DFT results

According to r2SCAN, La<sub>2</sub>YCoSn (P4/mmm) (remark: metallic, and in good metals electrons carry most of the heat) has a Pugh ratio (K/G) of 1.59, a speed of sound (longitudinal) of 4.08 km/s, a S-wave velocity V<sub>S</sub> of 2.39 km/s, a mean sound velocity v<sub>m</sub> of 2.65 km/s, a Debye temperature θ<sub>D</sub> of 259 K and a κ<sub>min</sub> of 0.53 W/m-K.

According to r2SCAN, V<sub>3</sub>ZnC (Cmcm) (remark: metallic, and in good metals electrons carry most of the heat) has a Pugh ratio (K/G) of 1.96, a speed of sound (longitudinal) of 6.88 km/s, a S-wave velocity V<sub>S</sub> of 3.79 km/s, a mean sound velocity v<sub>m</sub> of 4.23 km/s, a Debye temperature θ<sub>D</sub> of 551 K and a κ<sub>min</sub> of 1.5 W/m-K.

At the r2SCAN level, BaTiOF4 (Pbcm) shows a Pugh ratio (K/G) of 2.14, a speed of sound (longitudinal) of 4.58 km/s, a S-wave velocity V<sub>S</sub> of 2.46 km/s, a mean sound velocity v<sub>m</sub> of 2.74 km/s, a Debye temperature θ<sub>D</sub> of 339 K and a κ<sub>min</sub> of 0.91 W/m-K.

According to r2SCAN, FeCo<sub>2</sub>Al<sub>4</sub> (I4/mmm) (remark: metallic, and in good metals electrons carry most of the heat) has a Pugh ratio (K/G) of 1.30, a speed of sound (longitudinal) of 7.25 km/s, a S-wave velocity V<sub>S</sub> of 4.46 km/s, a mean sound velocity v<sub>m</sub> of 4.93 km/s, a Debye temperature θ<sub>D</sub> of 623 K and a κ<sub>min</sub> of 1.6 W/m-K.

According to r2SCAN, MnPdSi (P-62m) (remark: metallic, and in good metals electrons carry most of the heat) has a Pugh ratio (K/G) of 2.10, a speed of sound (longitudinal) of 5.64 km/s, a S-wave velocity V<sub>S</sub> of 3.05 km/s, a mean sound velocity v<sub>m</sub> of 3.40 km/s, a Debye temperature θ<sub>D</sub> of 417 K and a κ<sub>min</sub> of 1.1 W/m-K.

At the r2SCAN level, Mn2CoPtN (P4/mmm) (remark: metallic, and in good metals electrons carry most of the heat) shows a Pugh ratio (K/G) of 1.95, a speed of sound (longitudinal) of 5.21 km/s, a S-wave velocity V<sub>S</sub> of 2.88 km/s, a mean sound velocity v<sub>m</sub> of 3.21 km/s, a Debye temperature θ<sub>D</sub> of 417 K and a κ<sub>min</sub> of 1.2 W/m-K.

At the r2SCAN+rVV10 level, BaAgAuSe<sub>2</sub> (Cmme) shows a Pugh ratio (K/G) of 3.19, a speed of sound (longitudinal) of 3.12 km/s, a S-wave velocity V<sub>S</sub> of 1.47 km/s, a mean sound velocity v<sub>m</sub> of 1.65 km/s, a Debye temperature θ<sub>D</sub> of 168 K and a κ<sub>min</sub> of 0.39 W/m-K.

According to r2SCAN+rVV10, Ca<sub>2</sub>SnSe<sub>4</sub> (Pnma) has a Pugh ratio (K/G) of 2.50, a speed of sound (longitudinal) of 3.76 km/s, a S-wave velocity V<sub>S</sub> of 1.92 km/s, a mean sound velocity v<sub>m</sub> of 2.15 km/s, a Debye temperature θ<sub>D</sub> of 206 K and a κ<sub>min</sub> of 0.44 W/m-K.

At the r2SCAN+rVV10 level, C4H4O5N (P-1) shows a Pugh ratio (K/G) of 2.14, a speed of sound (longitudinal) of 4.40 km/s, a S-wave velocity V<sub>S</sub> of 2.36 km/s, a mean sound velocity v<sub>m</sub> of 2.64 km/s, a Debye temperature θ<sub>D</sub> of 376 K and a κ<sub>min</sub> of 1.2 W/m-K.

According to r2SCAN, YMnSe<sub>3</sub> (Pnma) (remark: metallic, and in good metals electrons carry most of the heat) has a Pugh ratio (K/G) of 2.51, a speed of sound (longitudinal) of 4.36 km/s, a S-wave velocity V<sub>S</sub> of 2.22 km/s, a mean sound velocity v<sub>m</sub> of 2.49 km/s, a Debye temperature θ<sub>D</sub> of 267 K and a κ<sub>min</sub> of 0.63 W/m-K.

At the r2SCAN level, LaMgInSn (Pmmm) (remark: metallic, and in good metals electrons carry most of the heat) shows a Pugh ratio (K/G) of 1.62, a speed of sound (longitudinal) of 3.95 km/s, a S-wave velocity V<sub>S</sub> of 2.30 km/s, a mean sound velocity v<sub>m</sub> of 2.55 km/s, a Debye temperature θ<sub>D</sub> of 253 K and a κ<sub>min</sub> of 0.53 W/m-K.

At the r2SCAN+rVV10 level, C<sub>14</sub>H<sub>10</sub>Li<sub>2</sub>O<sub>6</sub> (P2<sub>1</sub>/c) shows a Pugh ratio (K/G) of 2.79, a speed of sound (longitudinal) of 4.64 km/s, a S-wave velocity V<sub>S</sub> of 2.28 km/s, a mean sound velocity v<sub>m</sub> of 2.56 km/s, a Debye temperature θ<sub>D</sub> of 364 K and a κ<sub>min</sub> of 1.2 W/m-K.

According to r2SCAN, mullite-type Bi<sub>2</sub>Ga<sub>2</sub>Al<sub>2</sub>O<sub>9</sub> has a Pugh ratio (K/G) of 1.73, a speed of sound (longitudinal) of 5.53 km/s, a S-wave velocity V<sub>S</sub> of 3.16 km/s, a mean sound velocity v<sub>m</sub> of 3.51 km/s, a Debye temperature θ<sub>D</sub> of 452 K and a κ<sub>min</sub> of 1.2 W/m-K.

According to r2SCAN, SrTiAsF (P4/nmm) (remark: metallic, and in good metals electrons carry most of the heat) has a Pugh ratio (K/G) of 1.76, a speed of sound (longitudinal) of 4.95 km/s, a S-wave velocity V<sub>S</sub> of 2.82 km/s, a mean sound velocity v<sub>m</sub> of 3.13 km/s, a Debye temperature θ<sub>D</sub> of 345 K and a κ<sub>min</sub> of 0.80 W/m-K.

According to r2SCAN+rVV10, Sr<sub>5</sub>SiSb<sub>2</sub> (Pnma) has a Pugh ratio (K/G) of 1.43, a speed of sound (longitudinal) of 3.76 km/s, a S-wave velocity V<sub>S</sub> of 2.26 km/s, a mean sound velocity v<sub>m</sub> of 2.50 km/s, a Debye temperature θ<sub>D</sub> of 227 K and a κ<sub>min</sub> of 0.43 W/m-K.

At the r2SCAN level, ScPtGa (P-62m) (remark: metallic, and in good metals electrons carry most of the heat) shows a Pugh ratio (K/G) of 2.84, a speed of sound (longitudinal) of 4.50 km/s, a S-wave velocity V<sub>S</sub> of 2.20 km/s, a mean sound velocity v<sub>m</sub> of 2.47 km/s, a Debye temperature θ<sub>D</sub> of 285 K and a κ<sub>min</sub> of 0.74 W/m-K.